Zr4FeCoP2 [Pm] by r2SCAN -> field gradient Vzz (Fe) 4.56 ×10²¹ V/m², field gradient's asymmetry (Fe) 0.17, field gradient Vzz (Co) 1.41 ×10²¹ V/m², field gradient's asymmetry (Co) 0.91, quadrupole coupling size (Co) 14.3 MHz, highest NQR line (Co) 2.80 MHz
cubic Cr4GaZnS8 [F-43m, no. 216] by r2SCAN -> field gradient Vzz (Zn) 0.00 ×10²¹ V/m², field gradient Vzz (Ga) 0.00 ×10²¹ V/m², field gradient Vzz (Cr) -0.89 ×10²¹ V/m², field gradient's asymmetry (Cr) 0.00, quadrupole coupling size (Cr) 3.21 MHz, highest NQR line (Cr) 1.61 MHz
monoclinic AuCoSe4 [P2/m, no. 10] by r2SCAN -> field gradient Vzz (Co) 1.85 ×10²¹ V/m², field gradient's asymmetry (Co) 0.95, quadrupole coupling size (Co) 18.8 MHz, highest NQR line (Co) 3.63 MHz
hexagonal Ta2CAs [P63/mmc, no. 194] by r2SCAN -> field gradient Vzz (As) -1.74 ×10²¹ V/m², field gradient's asymmetry (As) 0.00, quadrupole coupling size (As) 13.1 MHz, highest NQR line (As) 6.55 MHz
monoclinic Sc4CSe [C2/c, no. 15] by r2SCAN -> field gradient Vzz (C) -0.40 ×10²¹ V/m², field gradient's asymmetry (C) 0.22, field gradient Vzz (Se) -2.71 ×10²¹ V/m², field gradient's asymmetry (Se) 0.44
tetragonal BiLaCaBaO6 [P42/nnm, no. 134] by r2SCAN -> field gradient Vzz (Ba) -19.2 ×10²¹ V/m², field gradient's asymmetry (Ba) 0.30, quadrupole coupling size (Ba) 110 MHz, highest NQR line (Ba) 55.6 MHz, field gradient Vzz (Ca) -0.96 ×10²¹ V/m², field gradient's asymmetry (Ca) 0.49
monoclinic La5BaTe6 [C2/m, no. 12] by r2SCAN+rVV10 -> field gradient Vzz (Ba) -0.70 ×10²¹ V/m², field gradient's asymmetry (Ba) 0.41, quadrupole coupling size (Ba) 4.00 MHz, highest NQR line (Ba) 2.05 MHz
ScZrFe10 [Pmmm] by r2SCAN -> field gradient Vzz (Sc) 3.86 ×10²¹ V/m², field gradient's asymmetry (Sc) 0.03, quadrupole coupling size (Sc) 20.6 MHz, highest NQR line (Sc) 4.40 MHz, field gradient Vzz (Zr) 10.1 ×10²¹ V/m², field gradient's asymmetry (Zr) 0.03
orthorhombic SnZnSr2O5 [Cmc21, no. 36] by r2SCAN -> field gradient Vzz (Zn) 12.5 ×10²¹ V/m², field gradient's asymmetry (Zn) 0.40, quadrupole coupling size (Zn) 36.7 MHz, highest NQR line (Zn) 10.7 MHz, field gradient Vzz (Sn) 10.3 ×10²¹ V/m², field gradient's asymmetry (Sn) 0.84
tetragonal Li2VO9S2 [I4cm, no. 108] by r2SCAN+U -> field gradient Vzz (Li) 0.097 ×10²¹ V/m², field gradient's asymmetry (Li) 0.37, quadrupole coupling size (Li) 0.094 MHz, highest NQR line (Li) 0.048 MHz, field gradient Vzz (V) 5.90 ×10²¹ V/m², field gradient's asymmetry (V) 0.00
orthorhombic AuWNb2 [Cmmm, no. 65] by r2SCAN -> field gradient Vzz (Nb) 5.90 ×10²¹ V/m², field gradient's asymmetry (Nb) 0.40, quadrupole coupling size (Nb) 45.6 MHz, highest NQR line (Nb) 7.51 MHz, field gradient's asymmetry (W) 0.97
HfPSe [Immm] by r2SCAN -> field gradient Vzz (Hf) -6.95 ×10²¹ V/m², field gradient's asymmetry (Hf) 0.47, quadrupole coupling size (Hf) 566 MHz, highest NQR line (Hf) 118 MHz, field gradient Vzz (P) 9.07 ×10²¹ V/m², field gradient's asymmetry (P) 0.39
FrLiBeF4 [P21/c] by r2SCAN -> field gradient Vzz (Fr) 6.04 ×10²¹ V/m², field gradient's asymmetry (Fr) 0.28, field gradient Vzz (Li) 0.013 ×10²¹ V/m², field gradient's asymmetry (Li) 0.78, quadrupole coupling size (Li) 0.012 MHz, highest NQR line (Li) 0.007 MHz
tetragonal InTlK2Te4 [I-42m, no. 121] by r2SCAN+rVV10 -> field gradient Vzz (K) 1.12 ×10²¹ V/m², field gradient's asymmetry (K) 0.29, quadrupole coupling size (K) 1.63 MHz, highest NQR line (K) 0.827 MHz, field gradient Vzz (Tl) -5.62 ×10²¹ V/m², field gradient's asymmetry (Tl) 0.00
orthorhombic Pd3NiTe2 [Ibam, no. 72] by r2SCAN -> field gradient Vzz (Ni) 2.48 ×10²¹ V/m², field gradient's asymmetry (Ni) 0.57, quadrupole coupling size (Ni) 9.73 MHz, highest NQR line (Ni) 5.13 MHz, field gradient Vzz (Te) -7.50 ×10²¹ V/m², field gradient's asymmetry (Te) 0.01
tetragonal PaCs2SI5 [I4mm, no. 107] by r2SCAN+rVV10 -> field gradient Vzz (Cs) -0.36 ×10²¹ V/m², field gradient's asymmetry (Cs) 0.52, quadrupole coupling size (Cs) 0.030 MHz, highest NQR line (Cs) 0.006 MHz, field gradient Vzz (Pa) -15.0 ×10²¹ V/m², field gradient's asymmetry (Pa) 0.00